First-principles data

With r²SCAN+rVV10 with HSE06 band edges, we obtain for a vacant phosphorus site (Va$_\text{P}$) in CuP$_2$Se [No. 61] (8c site (0.2, 0.52, 1.0), most favorable growth conditions for this defect) (remark: further charges may be stable) a ΔH$_f$ (E$_F$ = E$_{VBM}$ + E$_g$/2) of 1.69 eV.
Calculations on Sb on Te's site in HgTe [P3221] (in the growth that favours it most) with r²SCAN+rVV10 with HSE06 band edges yield a ΔH$_f$ (E$_F$ = E$_{VBM}$ + E$_g$/2) of 0.28 eV.
Calculations on sulfur-site nitrogen (N$_\text{S}$) in Cu$_2$B$_2$SeS$_3$ [No. 5] (Wyckoff position 2b at (0, 0.72, 0.5), most favourable chemical potential limit for the defect) with r²SCAN with HSE06 band edges yield a ΔH$_f$ (E$_F$ = E$_{VBM}$ + E$_g$/2) of 2.07 eV.
Calculations on a vacant yttrium site (Va$_\text{Y}$) in Y$_4$GeTe$_4$ [No. 12] (Wyckoff 4i, x = 0.41, y = 0, z = 0.09, growth conditions giving the defect its lowest formation energy) with r²SCAN+rVV10 with HSE06 band edges (remark: further charges may be stable) yield a ΔH$_f$ (E$_F$ = E$_{VBM}$ + E$_g$/2) of 3.07 eV.
Calculations on sulfur-site chlorine (Cl$_\text{S}$) in BaAg$_2$S$_2$ [No. 164] (under the most favorable growth conditions for the defect) with r²SCAN with HSE06 band edges yield a ΔH$_f$ (E$_F$ = E$_{VBM}$ + E$_g$/2) of 0.84 eV.
Calculations on a vacant selenium site (Va$_\text{Se}$) in Cs$_2$Ac$_2$ZrSe$_6$ [No. 12] (Wyckoff position 8j (0.21, 0.15, 0.69), chemical potential limit giving the lowest defect formation energy) with r²SCAN+rVV10 with HSE06 band edges (remark: further charges may be stable) yield a ΔH$_f$ (E$_F$ = E$_{VBM}$ + E$_g$/2) of 1.27 eV.
With r²SCAN with HSE06 band edges, we obtain for copper-site zinc (Zn$_\text{Cu}$) in Cu$_3$N [No. 221] (in equilibrium with the host's decomposition products) a ΔH$_f$ (E$_F$ = E$_{VBM}$ + E$_g$/2) of 0.33 eV.
With r²SCAN+rVV10 with HSE06 band edges, we obtain for Pm on Zr's site in ZrOTe [P4/nmm] (in the growth that favours it most) a ΔH$_f$ (E$_F$ = E$_{VBM}$ + E$_g$/2) of 0.37 eV.
Calculations on oxygen-site fluorine (F$_\text{O}$) in ScNbO$_4$ [No. 30] (4c site (0.19, 0.21, 0.29), most favorable growth conditions for this defect) with r²SCAN with HSE06 band edges (remark: further charges may be stable) yield a ΔH$_f$ (E$_F$ = E$_{VBM}$ + E$_g$/2) of -0.98 eV.
With r²SCAN+rVV10 with HSE06 band edges, we obtain for O on Bi's site in Ba2MgBiSb [Cmc21] (in the growth that favours it most) a ΔH$_f$ (E$_F$ = E$_{VBM}$ + E$_g$/2) of 2.24 eV.
With r²SCAN+rVV10 with HSE06 band edges, we obtain for Fe on Ge's site in Ba2GeTe2Se2 [P21/m] (in the growth that favours it most) a ΔH$_f$ (E$_F$ = E$_{VBM}$ + E$_g$/2) of 0.17 eV.
Calculations on a vacant oxygen site (Va$_\text{O}$) in YAM (Y$_4$Al$_2$O$_9$) (4e site, x = 0.08, y = 0.51, z = 0.39, in the growth limit that most favours the defect) with r²SCAN with HSE06 band edges (remark: further charges may be stable) yield a ΔH$_f$ (E$_F$ = E$_{VBM}$ + E$_g$/2) of -0.53 eV.
Calculations on selenium-site nitrogen (N$_\text{Se}$) in La$_2$O$_2$Se [No. 164] (under the most favorable growth conditions for the defect) with r²SCAN with HSE06 band edges yield a ΔH$_f$ (E$_F$ = E$_{VBM}$ + E$_g$/2) of 1.47 eV.
With r²SCAN+rVV10 with HSE06 band edges, we obtain for sulfur-site nitrogen (N$_\text{S}$) in TlSbP$_2$S$_6$ [No. 4] (Wyck. 2a, frac. coords. 0.17 0.41 0.52, most defect-favoring growth limit) (remark: further charges may be stable) a ΔH$_f$ (E$_F$ = E$_{VBM}$ + E$_g$/2) of 1.30 eV.
Calculations on a vacant hafnium site (Va$_\text{Hf}$) in Hf$_2$N$_2$S [No. 71] (under the most favorable growth conditions for the defect) with r²SCAN with HSE06 band edges yield a ΔH$_f$ (E$_F$ = E$_{VBM}$ + E$_g$/2) of 4.67 eV.
Calculations on a vacant silver site (Va$_\text{Ag}$) in K$_2$AgSb$_3$O$_9$ [No. 201] (under the most favorable growth conditions for the defect) with r²SCAN with HSE06 band edges (remark: further charges may be stable) yield a ΔH$_f$ (E$_F$ = E$_{VBM}$ + E$_g$/2) of 0.68 eV.
Calculations on antisite calcium on the platinum sublattice (Ca$_\text{Pt}$) in Ca$_2$PtSnO$_6$ [No. 14] (under the most favorable growth conditions for the defect) with r²SCAN with HSE06 band edges (remark: further charges may be stable) yield a ΔH$_f$ (E$_F$ = E$_{VBM}$ + E$_g$/2) of 1.60 eV.
With r²SCAN+rVV10 with HSE06 band edges, we obtain for a vacant cadmium site (Va$_\text{Cd}$) in HgCd$_2$Te$_2$Se [No. 36] (under the most favorable growth conditions for the defect) (remark: further charges may be stable) a ΔH$_f$ (E$_F$ = E$_{VBM}$ + E$_g$/2) of 1.35 eV.
Calculations on copper-site magnesium (Mg$_\text{Cu}$) in keutschite (AgCu$_2$AsS$_4$) (under the most favorable growth conditions for the defect) with r²SCAN with HSE06 band edges yield a ΔH$_f$ (E$_F$ = E$_{VBM}$ + E$_g$/2) of 0.75 eV.
Calculations on a hydrogen interstitial defect (H$_\text{i}$) in ordered InAs$_{0.75}$P$_{0.25}$ [No. 25] (under the most favorable growth conditions for the defect) with r²SCAN+rVV10 with HSE06 band edges yield a ΔH$_f$ (E$_F$ = E$_{VBM}$ + E$_g$/2) of 1.39 eV.
With r²SCAN+rVV10 with HSE06 band edges, we obtain for O on Se's site in BiSe2 [C2/m] (site 4i at 0.31 0 0.38, in the growth that favours it most) a ΔH$_f$ (E$_F$ = E$_{VBM}$ + E$_g$/2) of 0.68 eV.
Calculations on aluminum-site magnesium (Mg$_\text{Al}$) in Al$_{11}$O$_{15}$N [No. 1] (Wyck. 1a, frac. coords. 0.53 0.0 0.48, most defect-favoring growth limit) with r²SCAN with HSE06 band edges yield a ΔH$_f$ (E$_F$ = E$_{VBM}$ + E$_g$/2) of 1.32 eV.
With r²SCAN with HSE06 band edges, we obtain for Sn on Bi's site in Bi2MgO6 [P42/mnm] (in equilibrium with the phases into which the crystal would decompose) (remark: further charges may be stable) a ΔH$_f$ (E$_F$ = E$_{VBM}$ + E$_g$/2) of 1.71 eV.
Calculations on antisite silver on the copper sublattice (Ag$_\text{Cu}$) in AgCuAl$_2$Te$_4$ [No. 121] (under the most favorable growth conditions for the defect) with r²SCAN+rVV10 with HSE06 band edges yield a ΔH$_f$ (E$_F$ = E$_{VBM}$ + E$_g$/2) of 0.17 eV.
With r²SCAN with HSE06 band edges, we obtain for nitrogen-site oxygen (O$_\text{N}$) in Ca$_3$B$_2$N$_4$ [No. 58] (4g site at (0.44, 0.73, 0), under growth conditions most favorable to the defect) (remark: further charges may be stable) a ΔH$_f$ (E$_F$ = E$_{VBM}$ + E$_g$/2) of 0.60 eV.
With r²SCAN+rVV10 with HSE06 band edges, we obtain for sulfur-site fluorine (F$_\text{S}$) in Sb$_2$S$_3$ [No. 2] (Wyckoff 2i, x = 0.06, y = 0.09, z = 0.38, growth conditions giving the defect its lowest formation energy) a ΔH$_f$ (E$_F$ = E$_{VBM}$ + E$_g$/2) of 0.75 eV.
Calculations on aluminum-site magnesium (Mg$_\text{Al}$) in Ga$_3$Al$_2$P$_3$S$_3$ [No. 25] (under the most favorable growth conditions for the defect) with r²SCAN with HSE06 band edges (remark: further charges may be stable) yield a ΔH$_f$ (E$_F$ = E$_{VBM}$ + E$_g$/2) of 0.90 eV.
Calculations on a hydrogen interstitial defect (H$_\text{i}$) in RbBiCr$_4$O$_{14}$ [No. 14] (in equilibrium with the host's decomposition products) with r²SCAN with HSE06 band edges yield a ΔH$_f$ (E$_F$ = E$_{VBM}$ + E$_g$/2) of 0.43 eV.
With r²SCAN with HSE06 band edges, we obtain for antisite beryllium on the zinc sublattice (Be$_\text{Zn}$) in BeZnGe$_2$As$_4$ [No. 82] (under the most favorable growth conditions for the defect) a ΔH$_f$ (E$_F$ = E$_{VBM}$ + E$_g$/2) of 0.00 eV.
Calculations on S on Mo's site in Mo2Se3S [P3m1] (site 1a at 0 0 0, in the growth that favours it most) with r²SCAN+rVV10 with HSE06 band edges (remark: further charges may be stable) yield a ΔH$_f$ (E$_F$ = E$_{VBM}$ + E$_g$/2) of 3.60 eV.
Calculations on O on P's site in CdP2 [I4122] (in the growth that favours it most) with r²SCAN with HSE06 band edges yield a ΔH$_f$ (E$_F$ = E$_{VBM}$ + E$_g$/2) of 1.93 eV.
With r²SCAN+rVV10 with HSE06 band edges, we obtain for substitutional Ba on the K site in antifluorite PtK<sub>2</sub>Cl<sub>6</sub> (in equilibrium with the phases into which the crystal would decompose) (remark: further charges may be stable) a ΔH$_f$ (E$_F$ = E$_{VBM}$ + E$_g$/2) of -0.28 eV.